{"formula": "tetragonal Br6LuNaRb2", "sg": "I4/m", "xc": "DD-RSH-CAM with spin-orbit coupling", "calculated E_g [eV]": 7.4}
{"formula": "B2 RhAl", "sg": "Pm-3m", "case": "at 1.5 GPa", "xc": "r²SCAN", "remark": "without LO-TO splitting", "maximum zone-center phonon frequency (no LO-TO splitting) [cm^-1]": 297}
{"formula": "YCuP2", "sg": "P4/nmm", "xc": "r²SCAN", "ρ_calc [g/cm^3]": 5.28, "energy relative to the most stable decomposition products [meV/atom]": 20, "E_coh per atom [eV atom⁻¹]": 4.68, "density of states at the Fermi energy [per eV per atom]": 0.22}
{"formula": "CuAu-type BiNa", "xc": "GGA-PBEsol", "lowest zone-center optical phonon frequency (negative if imaginary) [cm^-1]": 99.97}